First-principles data

## y-Y2Si2O7, native oxygen interstitial
r²SCAN with HSE06 band edges results
E_ZPL (electron capture, initial charge 0): 4.63 eV
E_rel (e⁻ capture at q = 0): 4.35 eV

## CuP10 (space group P-1), Se on P's site, site 2i at 0.25 0.91 0.55
r²SCAN+rVV10 with HSE06 band edges results
ZPL (h⁺ capture at q = 0): 1.22 eV
relaxation energy for hole capture in charge state 0: 0.40 eV
average phonon energy for hole capture in charge state 0: 25 meV
lower bound on the electron–phonon coupling strength (Huang–Rhys S) for hole capture at defect charge 0: 16.0
classical nonradiative hole-trapping barrier (defect charge 0 before capture): 0.41 eV
emission peak energy for radiative hole capture in charge state 0: 0.82 eV

## bulk Janus 3R-MoSeS, molybdenum vacancy
r²SCAN+rVV10 with HSE06 band edges results
remark: further charges may be stable
ZPL (h⁺ capture at q = -2): 0.73 eV
relaxation energy for hole capture in charge state -2: 0.06 eV
emission peak energy for radiative hole capture in charge state -2: 0.67 eV
full width at half maximum of the emission band at 300 K for hole capture at charge -2: 0.13 eV

## Hf3SiO8 (space group I-42m), O vacancy, site 8i at 0.2 0.2 0.42
r²SCAN with HSE06 band edges results
ZPL (h⁺ capture at q = -1): 5.53 eV
relaxation energy for hole capture in charge state -1: 0.82 eV
average phonon energy for hole capture in charge state -1: 65 meV
lower bound on the electron–phonon coupling strength (Huang–Rhys S) for hole capture at defect charge -1: 12.7
classical nonradiative hole-trapping barrier (defect charge -1 before capture): 6.75 eV
emission peak energy for radiative hole capture in charge state -1: 4.71 eV

## Dy(IO3)3 (space group P21/c), Mg on Dy's site
r²SCAN with HSE06 band edges results
remark: further charges may be stable
E_ZPL (electron capture, initial charge 0): 3.62 eV
E_rel (e⁻ capture at q = 0): 1.49 eV
average phonon energy ⟨ħω⟩ for electron trapping at a defect of charge 0: 45 meV
HR factor S, lower limit (e⁻ capture, charge state 0): 33.2
classical NMP barrier (e⁻ capture, initial charge state 0): 0.76 eV
luminescence band maximum for radiative capture of an electron by the defect with charge 0: 2.13 eV

## ordered Mg0.125Zn0.875O (space group P3m1, no. 156), nitrogen substitutional on oxygen, Wyckoff site 1b, x = 1/3, y = 2/3, z = 0.88
r²SCAN with HSE06 band edges results
remark: further charges may be stable
ZPL (h⁺ capture at q = -1): 1.72 eV
relaxation energy for hole capture in charge state -1: 0.45 eV
average phonon energy for hole capture in charge state -1: 46 meV
lower bound on the electron–phonon coupling strength (Huang–Rhys S) for hole capture at defect charge -1: 9.9
classical nonradiative hole-trapping barrier (defect charge -1 before capture): 0.88 eV
emission peak energy for radiative hole capture in charge state -1: 1.26 eV

## BaTi4O9 (space group Pmmn, no. 59), native titanium interstitial
r²SCAN with HSE06 band edges results
remark: further charges may be stable
ZPL (h⁺ capture at q = +3): 3.21 eV
relaxation energy for hole capture in charge state +3: 0.84 eV
average phonon energy for hole capture in charge state +3: 77 meV
lower bound on the electron–phonon coupling strength (Huang–Rhys S) for hole capture at defect charge +3: 11.0
classical nonradiative hole-trapping barrier (defect charge +3 before capture): 1.66 eV
emission peak energy for radiative hole capture in charge state +3: 2.37 eV

## ordered In0.5Al0.5P (space group I-42d, no. 122), native aluminum interstitial
r²SCAN with HSE06 band edges results
remark: further charges may be stable
E_ZPL (electron capture, initial charge +3): 1.30 eV
E_rel (e⁻ capture at q = +3): 0.08 eV
luminescence band maximum for radiative capture of an electron by the defect with charge +3: 1.21 eV
emission bandwidth at 300 K for electron capture by a center of charge +3: 0.15 eV

## CsNiCl3-type CsCdBr3, native bromine interstitial
r²SCAN+rVV10 with HSE06 band edges results
E_ZPL (electron capture, initial charge 0): 2.29 eV
E_rel (e⁻ capture at q = 0): 1.04 eV
average phonon energy ⟨ħω⟩ for electron trapping at a defect of charge 0: 17 meV
classical NMP barrier (e⁻ capture, initial charge state 0): 0.38 eV
luminescence band maximum for radiative capture of an electron by the defect with charge 0: 1.26 eV
emission bandwidth at 300 K for electron capture by a center of charge 0: 0.55 eV

## NaCl-type BaSe, nitrogen substitutional on selenium
r²SCAN+rVV10 with HSE06 band edges results
ZPL (h⁺ capture at q = -1): 1.74 eV
relaxation energy for hole capture in charge state -1: 0.64 eV
average phonon energy for hole capture in charge state -1: 14 meV
lower bound on the electron–phonon coupling strength (Huang–Rhys S) for hole capture at defect charge -1: 46.2
classical nonradiative hole-trapping barrier (defect charge -1 before capture): 0.48 eV
emission peak energy for radiative hole capture in charge state -1: 1.10 eV

## Ag2HgGeS4 (space group Pc), Ge on Hg's site
r²SCAN with HSE06 band edges results
remark: further charges may be stable
ZPL (h⁺ capture at q = 0): 0.80 eV
relaxation energy for hole capture in charge state 0: 0.37 eV
average phonon energy for hole capture in charge state 0: 26 meV
lower bound on the electron–phonon coupling strength (Huang–Rhys S) for hole capture at defect charge 0: 14.2
classical nonradiative hole-trapping barrier (defect charge 0 before capture): 0.12 eV
emission peak energy for radiative hole capture in charge state 0: 0.43 eV

## Si, substitutional nickel
r²SCAN with HSE06 band edges results
remark: further charges may be stable
ZPL (h⁺ capture at q = -1): 0.82 eV
relaxation energy for hole capture in charge state -1: 0.14 eV
average phonon energy for hole capture in charge state -1: 36 meV
lower bound on the electron–phonon coupling strength (Huang–Rhys S) for hole capture at defect charge -1: 3.9
classical nonradiative hole-trapping barrier (defect charge -1 before capture): 0.81 eV
emission peak energy for radiative hole capture in charge state -1: 0.68 eV

## Cs2ZrF6 (space group P-3m1, no. 164), native fluorine interstitial
r²SCAN with HSE06 band edges results
E_ZPL (electron capture, initial charge 0): 5.03 eV
E_rel (e⁻ capture at q = 0): 2.38 eV
average phonon energy ⟨ħω⟩ for electron trapping at a defect of charge 0: 60 meV
HR factor S, lower limit (e⁻ capture, charge state 0): 39.8
classical NMP barrier (e⁻ capture, initial charge state 0): 0.73 eV
luminescence band maximum for radiative capture of an electron by the defect with charge 0: 2.64 eV

## In3GaO6 (space group R-3), N on O's site, site 18f at 0.02 0.2 0.4
r²SCAN with HSE06 band edges results
remark: further charges may be stable
ZPL (h⁺ capture at q = -1): 2.04 eV
relaxation energy for hole capture in charge state -1: 0.77 eV
average phonon energy for hole capture in charge state -1: 47 meV
lower bound on the electron–phonon coupling strength (Huang–Rhys S) for hole capture at defect charge -1: 16.4
classical nonradiative hole-trapping barrier (defect charge -1 before capture): 0.52 eV
emission peak energy for radiative hole capture in charge state -1: 1.27 eV

## CuPdSbS3 (space group P212121), interstitial H
r²SCAN with HSE06 band edges results
ZPL (h⁺ capture at q = -1): 0.81 eV
relaxation energy for hole capture in charge state -1: 0.18 eV
average phonon energy for hole capture in charge state -1: 58 meV
classical nonradiative hole-trapping barrier (defect charge -1 before capture): 0.57 eV
emission peak energy for radiative hole capture in charge state -1: 0.64 eV
full width at half maximum of the emission band at 300 K for hole capture at charge -1: 0.27 eV

## pyrochlore Lu2Sn2O7, cerium substitutional on lutetium
r²SCAN with HSE06 band edges results
remark: further charges may be stable
ZPL (h⁺ capture at q = 0): 2.79 eV
relaxation energy for hole capture in charge state 0: 0.85 eV
average phonon energy for hole capture in charge state 0: 67 meV
lower bound on the electron–phonon coupling strength (Huang–Rhys S) for hole capture at defect charge 0: 12.8
classical nonradiative hole-trapping barrier (defect charge 0 before capture): 1.10 eV
emission peak energy for radiative hole capture in charge state 0: 1.94 eV

## PtS2 (space group R-3m, no. 166), sulfur vacancy
r²SCAN+rVV10 with HSE06 band edges results
ZPL (h⁺ capture at q = -1): 1.34 eV
relaxation energy for hole capture in charge state -1: 0.20 eV
average phonon energy for hole capture in charge state -1: 28 meV
lower bound on the electron–phonon coupling strength (Huang–Rhys S) for hole capture at defect charge -1: 7.2
classical nonradiative hole-trapping barrier (defect charge -1 before capture): 1.61 eV
emission peak energy for radiative hole capture in charge state -1: 1.14 eV

## SnTe3O8 (space group Ia-3, no. 206), iron substitutional on tin
r²SCAN with HSE06 band edges results
remark: further charges may be stable
E_ZPL (electron capture, initial charge +1): 3.29 eV
E_rel (e⁻ capture at q = +1): 0.91 eV
average phonon energy ⟨ħω⟩ for electron trapping at a defect of charge +1: 79 meV
HR factor S, lower limit (e⁻ capture, charge state +1): 11.6
classical NMP barrier (e⁻ capture, initial charge state +1): 1.55 eV
luminescence band maximum for radiative capture of an electron by the defect with charge +1: 2.38 eV

## alpha-ZnP2O6 (space group C2/c, no. 15), oxygen vacancy, Wyck. 8f, x/a = 0.15, y/b = 0.49, z/c = 0.46
r²SCAN with HSE06 band edges results
remark: further charges may be stable
ZPL (h⁺ capture at q = -1): 5.49 eV
relaxation energy for hole capture in charge state -1: 1.80 eV
average phonon energy for hole capture in charge state -1: 63 meV
lower bound on the electron–phonon coupling strength (Huang–Rhys S) for hole capture at defect charge -1: 28.5
classical nonradiative hole-trapping barrier (defect charge -1 before capture): 1.89 eV
emission peak energy for radiative hole capture in charge state -1: 3.69 eV

## Sc2WO6 (space group P42/mnm), interstitial O
r²SCAN with HSE06 band edges results
remark: further charges may be stable
E_ZPL (electron capture, initial charge -1): 2.41 eV
E_rel (e⁻ capture at q = -1): 1.72 eV
average phonon energy ⟨ħω⟩ for electron trapping at a defect of charge -1: 53 meV
HR factor S, lower limit (e⁻ capture, charge state -1): 32.5
classical NMP barrier (e⁻ capture, initial charge state -1): 0.07 eV

## ordered Ga0.25Al0.75N (space group P-43m, no. 215), native nitrogen interstitial
r²SCAN with HSE06 band edges results
remark: further charges may be stable
ZPL (h⁺ capture at q = 0): 2.33 eV
relaxation energy for hole capture in charge state 0: 1.23 eV
average phonon energy for hole capture in charge state 0: 83 meV
lower bound on the electron–phonon coupling strength (Huang–Rhys S) for hole capture at defect charge 0: 14.8
classical nonradiative hole-trapping barrier (defect charge 0 before capture): 0.25 eV
emission peak energy for radiative hole capture in charge state 0: 1.10 eV

## h-BN (space group P63/mmc), Si on N's site
DD-RSH-CAM results
E_ZPL (electron capture, initial charge 0): 3.08 eV
E_rel (e⁻ capture at q = 0): 0.67 eV
luminescence band maximum for radiative capture of an electron by the defect with charge 0: 2.41 eV
emission bandwidth at 300 K for electron capture by a center of charge 0: 0.62 eV

## ordered Hf0.75Zr0.25S2 (space group R-3m, no. 166), zirconium vacancy
r²SCAN+rVV10 with HSE06 band edges results
E_ZPL (electron capture, initial charge -1): 0.90 eV
E_rel (e⁻ capture at q = -1): 0.37 eV
average phonon energy ⟨ħω⟩ for electron trapping at a defect of charge -1: 29 meV
HR factor S, lower limit (e⁻ capture, charge state -1): 12.8
classical NMP barrier (e⁻ capture, initial charge state -1): 0.19 eV
luminescence band maximum for radiative capture of an electron by the defect with charge -1: 0.53 eV

## sinoite (Si2ON2), scandium substitutional on silicon
r²SCAN with HSE06 band edges results
remark: further charges may be stable
E_ZPL (electron capture, initial charge 0): 5.21 eV
E_rel (e⁻ capture at q = 0): 1.07 eV
average phonon energy ⟨ħω⟩ for electron trapping at a defect of charge 0: 85 meV
HR factor S, lower limit (e⁻ capture, charge state 0): 12.6
classical NMP barrier (e⁻ capture, initial charge state 0): 3.99 eV
luminescence band maximum for radiative capture of an electron by the defect with charge 0: 4.14 eV